Computed values

formula & space group & system & functional & remark & result \\
\hline
AlN & - & Ca_Al–Ca_Al pair & PBE0 & - & binding energy (positive if they attract) (Ca_Al(+1) + Ca_Al(+1) → Ca_Al–Ca_Al(+2)) -0.11 eV; binding energy (positive if they attract) (Ca_Al(0) + Ca_Al(+1) → Ca_Al–Ca_Al(+1)) 0.27 eV; binding energy (positive if they attract) (Ca_Al(0) + Ca_Al(0) → Ca_Al–Ca_Al(0)) 0.17 eV; binding energy (positive if they attract) (Ca_Al(-1) + Ca_Al(0) → Ca_Al–Ca_Al(-1)) 0.19 eV; binding energy (positive if they attract) (Ca_Al(-1) + Ca_Al(-1) → Ca_Al–Ca_Al(-2)) -0.64 eV \\
orthorhombic Ti2Pd3 & Cmcm & - & r²SCAN & - & interband ε2 (0.5 eV) 69; interband ε2 (0.75 eV) 48; interband ε2 (1 eV) 26; interband ε2 (1.25 eV) 19; interband ε2 (1.5 eV) 15; interband ε2 (2 eV) 17 \\
cubic MgTaRuIr & F-43m & - & r²SCAN & - & shear modulus 133 GPa; Young's modulus 336 GPa; Poisson ratio 0.26; density 13.7 g/cm³; hydrostatic bulk modulus 233 GPa; universal anisotropy index 0.00 \\
ZrS2 & P63mc & +1.2% uniaxial strain along [0001] & HSE06+D3 & - & computed smallest direct gap 2.576 eV; energy relative to the unstrained cell 0.086 meV/atom; uniaxial stress, positive in tension 0.230 GPa \\
P63/mmc YCuO2(11-22) on I-42d AgAlSe2(101) & - & - & r²SCAN+rVV10 with HSE06 band edges & - & valence offset (film less substrate) -0.387 eV; conduction offset (film less substrate) 1.23 eV \\
rhombohedral Ti2NbMo2 & R-3m & - & r²SCAN & - & permittivity at 633 nm (ε1) -1.2; permittivity at 633 nm (ε2) 25 \\
monoclinic Rb2EuGaSi4O12 & C2/c & - & r²SCAN & - & distance to the next valence band of its spin 0.00 eV; distance to the valence top of the other spin 0.70 eV \\
orthorhombic SrRh & Cmcm & - & r²SCAN & - & states at the Fermi level 0.57 per eV per atom \\
monoclinic CrFe4Ni3 & C2 & - & PBEsol & doubtful & density of states within about 0.2 eV of the Fermi level 0.986 states/eV per atom; spin polarisation near the Fermi level -31.37 %; largest spin moment on one atom 2.127 μB \\
monoclinic K2B12F12 & C2/c & - & HSE06 & - & computed band gap 3.97 eV \\
Ruddlesden–Popper Sr4Ru3O10 & Cmce & (100)-oriented surface & r²SCAN & - & work function 2.00 eV \\
monoclinic AuNb2Se6 & C2/m & - & r²SCAN+rVV10 & - & mean Bader basin volume (Au) 21.5 Å³; mean Bader basin volume (Nb) 13.1 Å³; mean Bader basin volume (Se) 26.0 Å³ \\